Computed values

compound & space group & case & theory & result \\
\hline
antiperovskite Sr3PbO & No. 221 & (110)-plane biaxial strain: -2% & DFT-PBEsol & elastic strain energy 7.618 meV/atom; direction-averaged in-plane stress σip (positive for tension) -2.372 GPa \\
orthorhombic cerium monosilicide (CeSi) & No. 62 & [010] axis strained uniaxially by +1.6% & SevenNet-l3i5 (machine-learned potential) & elastic strain energy 1.070 meV/atom; tension-positive uniaxial stress 0.924 GPa \\
cubic Nb6MnMg & No. 200 & [111] axis strained by -2.4%, remaining dimensions unchanged & MACE-MPA-0 (machine-learned potential) & elastic strain energy 6.020 meV/atom; tension-positive uniaxial stress -4.495 GPa \\
coesite (silicon dioxide) & - & +2% equibiaxial strain in (100), other strain components zero & SevenNet-0 (machine-learned potential) & elastic strain energy 7.153 meV/atom; direction-averaged in-plane stress σip (positive for tension) 4.942 GPa \\